First-principles data

| crystal | symmetry | theory | result |
|---|---|---|---|
| monoclinic ZrInAgSe3 | P2_1/m, #11 | r2SCAN+rVV10 | C46 2.6 GPa |
| triclinic NH4Sb(PO4)F·H2O | P-1, #2 | r2SCAN+rVV10 | CB effective mass mn* within the layers 1.1 m0; electron density-of-states effective mass 1.1 m0; effective conduction band density of states (300 K) 2.9e+19 cm^-3; energy of the next conduction band above the lowest one 1.02 eV; valence-band hole effective mass 1.3 m0; hole eff. mass (in-plane) 0.86 m0 |